Computed values

Q: What does r2SCAN with HSE06 band edges give for Zr5Si3 on 3C-SiC(110) (remark: this method failed its lab check)?
A: The barrier height Φ_Bn is 0.84 eV and the barrier height Φ_Bp is 1.39 eV.

Task: estimate the r2SCAN+rVV10 with HSE06 band edges result for YScO3 (001) contacted by TmIn3 (110), coincidence cell 2 (remark: this method failed a lab check: a barrier's change between two metals on one substrate; 4f levels left out).
Answer: barrier height Φ_Bn 2.40 eV and barrier height Φ_Bp 3.90 eV

Q: What does r2SCAN with hybrid band edges give for a Hf2Y2O7 gate dielectric on Ga2AsSb (remark: a learned potential made the glass; this method failed its lab check)?
A: The CBO (Hf2Y2O7 relative to Ga2AsSb) is 2.508 eV and the VBO (Ga2AsSb relative to Hf2Y2O7) is 3.271 eV.

Task: estimate the r2SCAN+rVV10 with HSE06 band edges result for ZrS2 (0001) contacted by PtTe (0001) (remark: this method failed a lab check: a barrier's change between two metals on one substrate).
Answer: barrier height Φ_Bn 0.24 eV and barrier height Φ_Bp 1.44 eV

Task: estimate the r2SCAN+rVV10 with HSE06 band edges result for ZnSnSb2 (100) contacted by PtGe2 (101) (remark: this method failed a lab check: a barrier's change between two metals on one substrate).
Answer: barrier height Φ_Bn 0.23 eV and barrier height Φ_Bp 0.13 eV

Task: estimate the r2SCAN+rVV10 with HSE06 band edges result for GdNbO4 (110) contacted by Pd (111), coincidence cell 2 (remark: this method failed a lab check: a barrier's change between two metals on one substrate; 4f levels left out).
Answer: barrier height Φ_Bn 2.68 eV and barrier height Φ_Bp 2.51 eV

Q: What does r2SCAN with HSE06 band edges give for a Mg/α-Ga2O3 (0001) stack (remark: this method failed its lab check)?
A: The barrier height Φ_Bn is -0.51 eV and the barrier height Φ_Bp is 5.14 eV.

Q: What does r2SCAN+rVV10 with HSE06 band edges give for Sb2Se3 (100) contacted by V3Sb (110) (remark: this method failed a lab check: a barrier's change between two metals on one substrate)?
A: The barrier height Φ_Bn is 0.69 eV and the barrier height Φ_Bp is 0.65 eV.

Task: estimate the r2SCAN+rVV10 with HSE06 band edges result for monolayer GaSe on Sn(101) (remark: this method failed a lab check: a barrier's change between two contacts, against spectra).
Answer: barrier height Φ_Bn 0.76 eV and barrier height Φ_Bp 2.228 eV

Q: What does r2SCAN+rVV10 with HSE06 band edges give for Ta(110) on Sc2O3(110) (bixbyite structure)?
A: The barrier height Φ_Bn is 1.53 eV.

Q: What does r2SCAN+rVV10 with HSE06 band edges give for TiAl(101) on CaO(001) (rock salt structure)?
A: The barrier height Φ_Bn is 1.46 eV.

Task: estimate the r2SCAN+rVV10 with HSE06 band edges result for SrN2O6 (100) contacted by ScSe (100) (remark: this method failed a lab check: a barrier's change between two metals on one substrate).
Answer: barrier height Φ_Bn 0.725 eV and barrier height Φ_Bp 5.06 eV